In2AlGaAs2Sb2 in Pm, No. 6, biaxially strained by +1.5% in the (001) plane | QSGW | calculated energy gap: 0.67 eV
Re3Tc in P6_3/mmc, No. 194 | DFT (r2SCAN) | calculated energy gap: 0.00 eV
Y2Fe15Co2 in R-3m | DFT (r2SCAN) | calculated energy gap: 0.00 eV
Cs7CaHg4Ge4Te16 in P1 | HSEsol | calculated energy gap: 0.00 eV
Li2ScNpCl8 in P2/m, No. 10 | hybrid DFT (HSE06) | calculated energy gap: 2.69 eV
Sr5Ca (0 1 0) surface in Pmmn, No. 59, t_film = 18.7 Å | HISS | calculated energy gap: 0.00 eV
K2MnSn3O8 in R3m, No. 160 | hybrid DFT (HSE06) | calculated energy gap: 2.19 eV
Zr6MnSnPb in P-6 | WC | calculated energy gap: 0.00 eV
WMo7 in Cmmm | hybrid DFT (HSE06) | calculated energy gap: 0.00 eV
Ga5N2As3 in I-4m2, No. 119 | PBEsol0 | calculated energy gap: 1.40 eV
RbZnP in P6_3/mmc, No. 194 | hybrid DFT (HSE06) | calculated energy gap: 1.45 eV
Ce2Br2Cl3 in C2/m, No. 12 | r2SCAN+U | calculated energy gap: 0.43 eV
zircon-type HfSiO4 | r2SCAN+rVV10 | calculated energy gap: 5.98 eV [observed: HfSiO4 (amorphous): band gap 6.0 eV]
K2NiF4-type Rb2MnF4 | r2SCAN+U | calculated energy gap: 3.92 eV
Sc2Al3 in P4/m, No. 83 | DFT (LDA) | calculated energy gap: 0.00 eV
Mg3NF3 in Pm-3m, No. 221 | GW (G0W0 from r2SCAN) | calculated energy gap: 7.05 eV
In3BP4 in Pmm2, No. 25, lattice fixed to that of Ga3BP4 | hybrid DFT (HSE06) | calculated energy gap: 0.65 eV
La2YGa2Al3O12 in I4_1/acd, No. 142 | hybrid DFT (HSE06) | calculated energy gap: 5.48 eV
Rb3Er(PO4)2 in P-3m1, No. 164 | hybrid DFT (HSE06) (remark: 4f levels left out) | calculated energy gap: 6.55 eV
La4AgZn2Al in C2/m, No. 12, C2/m ordering | hybrid DFT (HSE06) | calculated energy gap: 0.00 eV
YZn3Al in I4mm, No. 107 | DFT (r2SCAN) | calculated energy gap: 0.00 eV
K2NaAlAs2 in Ibam | PBE0 | calculated energy gap: 2.44 eV
MgTaZn in P4/nmm, No. 129 | HISS+SOC | calculated energy gap: 0.00 eV
Ca3NCl3 in P2_1/m, No. 11 | hybrid DFT (HSE06) | calculated energy gap: 3.76 eV
V2RhC in P6_3/mmc, No. 194 | r2SCAN+SOC | calculated energy gap: 0.00 eV
Hg2BeTe3 in Cmc2_1, No. 36 | hybrid DFT (HSE06) | calculated energy gap: 1.22 eV
NbFeIrNi in P2/m, No. 10 | DFT-PBEsol | calculated energy gap: 0.00 eV
NaNbCl6 in P2_1/c, No. 14 | hybrid DFT (HSE06) | calculated energy gap: 3.39 eV
LaTiSbO6 in Pna2_1, No. 33 | DFT (r2SCAN) | calculated energy gap: 3.20 eV
BaSrIn4O8 in Pm, No. 6, at 8 GPa | DD-RSH-CAM | calculated energy gap: 5.08 eV
C16H20N2O2 in P1 | hybrid DFT (HSE06) | calculated energy gap: 5.44 eV
Zr4S5Se3 in Pm, No. 6 | hybrid DFT (HSE06) | calculated energy gap: 1.27 eV